Computed values

When rhombohedral Cs2ZnSeSO6 (R-3m) is calculated with DFT-LDA, the volume of the conventional unit cell (hexagonal axes, 66 atoms) is 1038 Å³.
We ran r2SCAN+rVV10 on Ce3IBr7 (P3m1) and found that its volume of the conventional unit cell is 438.7 Å³, its number of atoms in the cell is 11 and its volume per atom is 39.88 Å³.
When monoclinic In2AlTeSe2 (Cm) is calculated with rev-vdW-DF2, the volume of the conventional unit cell (Z = 4) is 726.2 Å³.
We ran r²SCAN on orthorhombic Pd4TlAs3 (Imm2) and found that its volume of the conventional unit cell is 291.7 Å³, its number of formula units Z is 2 and its volume per atom is 18.23 Å³.
When cubic BeAlB (F-43m) is calculated with r²SCAN, the volume of the conventional unit cell is 121.3 Å³ and the number of atoms in the cell is 12.
We ran GGA-PBEsol on Ra2BaUO6 (P1) and found that its volume of the conventional unit cell (Z = 2) is 411.6 Å³ and its volume per atom is 20.58 Å³.
When Ca4GeSbF (I4mm) is calculated with r²SCAN, the volume of the conventional unit cell is 357.4 Å³ and the number of atoms in the cell is 14.
We ran r2SCAN+rVV10 on C11H11ClN2O3 (P-1) and found that its volume of the conventional unit cell (Z = 2) is 528.1 Å³.